LiU$_{3}$O$_{8}$ in Amm2; r2SCAN+U; largest spin moment within a sphere: 0.91 μB
FeRh$_{9}$Ir$_{2}$ in P4/mmm; DFT (r2SCAN); largest spin moment within a sphere: 3.37 μB
MnCoRuGe in F$\bar{4}$3m; DFT (r2SCAN); largest spin moment within a sphere: 3.45 μB
Zr$_{5}$Fe$_{4}$Cu in P4/mmm; DFT (r2SCAN); largest spin moment within a sphere: 1.97 μB
Ba$_{2}$ZnPaS$_{5}$ in Cmc2$_{1}$; r2SCAN+rVV10; largest spin moment within a sphere: 0.90 μB
LiTi3O6 in Cm; r2SCAN+U; largest spin moment within a sphere: 0.63 μB
triclinic calcium manganese diphosphate in P-1; r2SCAN+U; largest spin moment within a sphere: 4.30 μB
LuCrO3 in Pnma; r2SCAN+U; largest spin moment within a sphere: 2.38 μB; mean spin splitting in the top 1 eV of filled states: 0.022 eV; mean spin splitting in the bottom 1 eV of empty states: 0.014 eV; best other order less best altermagnet: 1.2 meV per magnetic atom; vs experimental value: ordered moment = 2.51 μB (for Cr, 4.2 K)
Zr2Co2Pd in P4/mbm; DFT (r2SCAN); largest spin moment within a sphere: 1.16 μB; mean spin splitting in the top 1 eV of filled states: 0.057 eV; mean spin splitting in the bottom 1 eV of empty states: 0.063 eV; largest spin polarisation of a current: 56 %; best other order less best altermagnet: 1.7 meV per magnetic atom
YCoAs$_{2}$ in P4/nmm; DFT (r2SCAN); largest spin moment within a sphere: 0.79 μB
Rb$_{4}$PaU$_{3}$S$_{12}$ in Im$\bar{3}$m; r2SCAN+rVV10; largest spin moment within a sphere: 1.19 μB
TiCoGe in P-62m; DFT (r2SCAN); largest spin moment within a sphere: 1.09 μB; mean spin splitting in the top 1 eV of filled states: 0.004 eV; mean spin splitting in the bottom 1 eV of empty states: 0.007 eV; largest spin polarisation of a current: 0.0 %; best other order less best altermagnet: 3.0 meV per magnetic atom
langasite Ba$_{3}$Co$_{3}$(TeO$_{6}$)(PO$_{4}$)$_{2}$; r2SCAN+U; largest spin moment within a sphere: 2.49 μB
NaLiReCl6 in P-31c; DFT (r2SCAN); largest spin moment within a sphere: 1.83 μB
Gd$_{2}$NiCuIn in Amm2; DFT (r2SCAN); largest spin moment within a sphere: 7.14 μB
VCoIrZn in F$\bar{4}$3m; DFT (r2SCAN); largest spin moment within a sphere: 1.60 μB
Ni$_{6}$OF$_{11}$ in P1; r2SCAN+U; largest spin moment within a sphere: 1.79 μB
CsGdZnSe$_{3}$ in Cmcm; r2SCAN+rVV10; largest spin moment within a sphere: 6.98 μB; best other order less best altermagnet: -1.3 meV per magnetic atom
Y$_{2}$FeC$_{4}$ in Ibam; DFT (r2SCAN); largest spin moment within a sphere: 0.51 μB
BiUSe$_{4}$ in C2/m; r2SCAN+rVV10; largest spin moment within a sphere: 1.37 μB
CaIr$_{2}$O$_{6}$ in P$\bar{3}$1m; DFT (r2SCAN); largest spin moment within a sphere: 0.73 μB
Ti2MnRh5 in Pbam; DFT (r2SCAN); largest spin moment within a sphere: 3.66 μB; best other order less best altermagnet: -35 meV per magnetic atom
ScCo$_{6}$Al$_{5}$ in Cmmm; DFT (r2SCAN); largest spin moment within a sphere: 0.66 μB
Sc$_{3}$CoCu in Fmmm; DFT (r2SCAN); largest spin moment within a sphere: 0.24 μB